| Formula | Space group | Method | Result | measured |
|---|---|---|---|---|
| MgIn2Se4 (magnesium indium selenide) | P-1 | r²SCAN+rVV10 | calculated density 4.96 g/cm3; decomposition energy (negative if stable) -14 meV atom⁻¹; E_coh per atom 3.48 eV per atom | - |
| LaF3 (lanthanum fluoride) | Pm-3m | PBE | calculated density 3.15 g/cm3; E_coh per atom 6.00 eV per atom | LaF3 (P-3c1): density = 5.9 g/cm³ (293 K), cohesive energy = 6.13 eV per atom (heats of formation) |
| TlCuZrS3 | Cmcm | r2SCAN | calculated density 5.81 g/cm3; decomposition energy (negative if stable) -29 meV atom⁻¹; E_coh per atom 4.60 eV per atom | - |
| RuGaAl | P4/mmm | r²SCAN+rVV10 | calculated density 8.00 g/cm3; E_coh per atom 5.05 eV per atom; DOS at EF 0.17 per eV per atom | - |
| Rb2SnCl6 | Fm-3m | r²SCAN+rVV10 | calculated density 3.32 g/cm3; decomposition energy (negative if stable) -162 meV atom⁻¹; E_coh per atom 3.28 eV per atom | - |
| LiPdCuAu | P4/nmm | r2SCAN | calculated density 11.30 g/cm3; E_coh per atom 3.54 eV per atom; DOS at EF 0.24 per eV per atom | - |
| Cs4Cu2Fe4O9 | P-1 | r²SCAN+rVV10 | calculated density 4.80 g/cm3; E_coh per atom 4.55 eV per atom | - |
| Ni17Ag6Ge3 | P-1 | r2SCAN | calculated density 9.53 g/cm3; decomposition energy (negative if stable) 108 meV atom⁻¹; E_coh per atom 4.16 eV per atom; DOS at EF 0.80 per eV per atom | - |
| ZnTaN2 | P-6m2 | PBE | calculated density 10.46 g/cm3; mean nearest-neighbour distance 2.196 Å; a 3.012 Å; c-axis length 5.545 Å; average of the 6 shortest interatomic distances from the Zn site 2.283 Å | - |
| Na2LiCuTe2 | Ibam | PBE | calculated density 4.28 g/cm3; decomposition energy (negative if stable) 14 meV atom⁻¹; E_coh per atom 2.76 eV per atom | - |
| zircon-type NbBO4 | - | r²SCAN+U | calculated density 5.23 g/cm3 | density = 5.27 g/cm³ (zircon type, X-ray density) |
| Ti (titanium) | Fm-3m | PBEsol | calculated density 4.762 g/cm3; mean nearest-neighbour distance 2.869 Å; a 4.057 Å; shortest interatomic distance involving Ti 2.869 Å | Ti (fcc, Fm-3m): a = 4.116 Å (film, nanostructure, nanocrystalline, ECR plasma sputtered on NaCl, X-ray and electron diffraction); Ti (hexagonal, P63/mmc): density = 4508 kg/m³ |
| AuBrF | I-42d | rev-vdW-DF2 | calculated density 7.30 g/cm3; decomposition energy (negative if stable) 28 meV atom⁻¹ | - |
| EuMn2Si2 | I4/mmm | r2SCAN | calculated density 5.89 g/cm3; decomposition energy (negative if stable) -61 meV atom⁻¹; E_coh per atom 4.14 eV per atom | - |
| TlCa2AsTe4 | Cm | r²SCAN+rVV10 | calculated density 5.72 g/cm3; decomposition energy (negative if stable) 29 meV atom⁻¹; E_coh per atom 3.49 eV per atom | - |
| HfNb3GaC3 | P3m1 | r2SCAN | calculated density 8.89 g/cm3; decomposition energy (negative if stable) -18 meV atom⁻¹; E_coh per atom 7.19 eV per atom; DOS at EF 0.08 per eV per atom | - |